Computed values

Compound; Space group; System; Theory; Remark; Result
KVH2Cl2; P4/mmm; -; PBEsol; -; cell volume per atom 17.6 A^3/atom
Pb2SnS2Se; P1; Cl substituting for Se (next to 3 Pb and 3 Sn), 1 in 6; SCAN+rVV10; doubtful: it includes the strain energy of another functional's geometry; substitution energy E_sub -0.30 eV
orthorhombic AlTaO4(010) covered by cubic InSb(110); -; -; r2SCAN+rVV10; -; "ideal work of separation 0.466 J m⁻²; shortest nearest-neighbor distance across the interface 2.38 Å; interfacial dipole shift -0.0959 eV"
amorphous zirconium hafnium lanthanum oxynitride (Zr0.53Hf0.4La0.07O0.786N0.786); -; -; r2SCAN+rVV10; a learned potential made the glass; "amorphous limit of thermal conductivity (Cahill–Pohl) at 300 K 0.95 W/(m K); high-temperature limit of the Cahill-Pohl minimum thermal conductivity 1.1 W/(m K); longitudinal sound velocity 5.30 km/s; shear-wave velocity V_S 2.73 km/s"
MgIn6Bi; C2/m; -; r2SCAN; -; "absorption cross section per unit volume of a small sphere in water from 400 to 700 nm 9.0 μm²/μm³; absorption cross section per unit volume of a small sphere in water from 700 to 1350 nm 2.1 μm²/μm³"
stillwellite-type PbBPO5; -; -; r2SCAN; -; "avg. Bader charge (Pb) 1.59 e; avg. Bader charge (B) 2.45 e; avg. Bader charge (P) 3.87 e; avg. Bader charge (O) -1.58 e"
cubic C(110) covered by monoclinic TaTe2(20-1); -; -; r2SCAN+rVV10; -; shortest nearest-neighbor distance across the interface 2.32 Å
Mg8In8OSe16S3; P-3m1; -; HSE06+D3; -; calculated VBM–CBM gap 1.59 eV
Ni2IrCu; P4/mmm; -; HSE06; -; calculated VBM–CBM gap 0.00 eV
K2TlGaCl4; P2/m; -; HSE06; -; "calculated smallest valence-to-conduction band separation at the same k-point 4.37 eV; calculated electronic band gap E_g with SOC included 4.26 eV; calculated minimum direct band gap with spin-orbit coupling 4.28 eV"
Ni2In; Pnma; -; GAM; -; electronic density of states near the Fermi level (within about 0.4 eV) 0.775 states/eV per atom
amorphous Sn80In12W8 oxide; -; -; r2SCAN+rVV10; a learned potential made the glass; "harmonic phonon specific heat at 500 K 0.430 J/g·K; harmonic phonon specific heat at 600 K 0.445 J/g·K"